Simulation summary

## AuPd₄Ca₂Sb₃ [#115]
r2SCAN meta-GGA results
L* value: 76
a* value: 3
b* value: 10
C*: 11

## CaPdAsO6 [P312]
r2SCAN meta-GGA results
L* value: 48
a* value: -3
b* value: -10
C*: 10

## SnAl₂AuBa [#107]
r2SCAN meta-GGA results
L* value: 80
a* value: 1
b* value: 1
C*: 2

## NbIrZn2 [Pmmn]
r2SCAN meta-GGA results
L* value: 79
a* value: 2
b* value: 6
C*: 6

## Sn₃Pt₅Ba [#63]
r2SCAN meta-GGA results
L* value: 78
a* value: -1
b* value: 5
C*: 5

## PdMgLiSb [#216]
r2SCAN meta-GGA results
L* value: 74
a* value: 0.00
b* value: -5
C*: 5

## Pd2Au8Zn [C2/m]
r2SCAN meta-GGA results
L* value: 81
a* value: 1
b* value: 6
C*: 6

## SrY2Si6 [P6/mmm]
r2SCAN meta-GGA results
L* value: 86
a* value: 0.00
b* value: 6
C*: 6

## RhYCaGe₂ [#12]
r2SCAN meta-GGA results
L* value: 72
a* value: 2
b* value: -1
C*: 3

## Cu₄KSe₃ [#123]
r2SCAN meta-GGA results
L* value: 53
a* value: -2
b* value: -2
C*: 3

## Sn₄Ni₃ [#12]
r2SCAN meta-GGA results
L* value: 79
a* value: 1
b* value: 4
C*: 4

## Y4Te5Se [C2/m]
r2SCAN+rVV10 results
L* value: 68
a* value: -2
b* value: 2
C*: 3

## AuCu₄Ca [#216]
r2SCAN meta-GGA results
L* value: 80
a* value: 4
b* value: 2
C*: 5

## MgRuSi [I4mm]
r2SCAN meta-GGA results
L* value: 74
a* value: 4
b* value: -2
C*: 4

## Cu2AgAu3 [P4/mmm]
r2SCAN meta-GGA results
L* value: 84
a* value: 6
b* value: 12
C*: 13

## Cu₂SF [#166]
r2SCAN meta-GGA results
L* value: 49
a* value: -25
b* value: 0.00
C*: 25